* NaNpSeS (space group R3m): r2SCAN+rVV10 formation energy from the elements -1.7 eV/atom
* AuLaS<sub>2</sub> (space group Pbcm, no. 57): DD-r2SCANH+SOC theoretical largest energy gap near the Fermi level 2.194 eV, theoretical E<sub>gap</sub> (HOMO-LUMO) 2.194 eV
* Fm-3m LaP(100) on Pbam PbZrO3(001): r2SCAN+rVV10 with HSE06 band edges band offset VBM(LaP) − VBM(PbZrO<sub>3</sub>) 2.93 eV, band offset CBM(LaP) − CBM(PbZrO<sub>3</sub>) -0.53 eV
* C<sub>16</sub>H<sub>32</sub>Co<sub>3</sub>N<sub>6</sub>O<sub>16</sub>S<sub>2</sub> (space group P-1, no. 2): HSE theoretical band-gap energy 3.9 eV
* BaSr3Ge2 (space group Pmc21), holes: HSE06 + spin-orbit coupling absolute Seebeck coefficient S(T = 900 K) at doping level N = 1e+18 cm⁻³ -112 μV K⁻¹, absolute Seebeck coefficient S(T = 900 K) at doping level N = 1e+19 cm⁻³ 333 μV K⁻¹, absolute Seebeck coefficient S(T = 900 K) at doping level N = 1e+20 cm⁻³ 250 μV K⁻¹, absolute Seebeck coefficient S(T = 900 K) at doping level N = 1e+21 cm⁻³ 112 μV K⁻¹
* CuNiLaSi (space group P6<sub>3</sub>mc, no. 186): revTPSS density of electronic states g(E) within roughly 0.2 eV on either side of the Fermi level 0.655 states/eV per atom
* C15 Cu<sub>2</sub>Mg: r²SCAN K<sub>0</sub> 104 GPa [expt.: bulk modulus = 88.8 GPa (single crystal, 200 K, adiabatic, from single-crystal elastic constants)]
* K2PbCdF6 (space group P21/c): r²SCAN energy above the ground-state hull 17 meV per atom, cohesive energy 3.78 eV/atom, calculated density 4.78 g cm⁻³, SOC-corrected formation energy -2.656 eV/atom
* WBaTeO<sub>5</sub>F<sub>2</sub> (space group P2<sub>1</sub>/c, no. 14): r²SCAN avg. Bader vol. (Ba) 24.2 Å3, avg. Bader vol. (W) 9.0 Å3, avg. Bader vol. (Te) 17.1 Å3, avg. Bader vol. (O) 14.8 Å3, avg. Bader vol. (F) 14.2 Å3
* PrTeCl (space group P4/nmm): PBEsol+SOC max. atomic spin moment m<sub>s</sub> 1.932 μB, magnitude of the largest atomic orbital magnetic moment 1.774 μB
* ZrBr<sub>2</sub>Cl<sub>2</sub> (space group P2/c, no. 13): r2SCAN+rVV10 electron effective mass in a direction tilted 6 degrees from the c axis 3.5 m₀, electron m* (∥ b) 4.6 m₀, effective mass of electrons at an angle of 6° to the normal of the (100) plane 9.2 m₀
* (100) CsCl-type CsI surface (space group Pm-3m, no. 221), half a layer of I termination above Cs: r2SCAN+rVV10 position of filled surface states above the valence band edge 0.49 eV, surface LUMO depth below the bulk conduction band minimum 0.13 eV, half the trace of the surface stress tensor (tensile positive) -0.1 N/m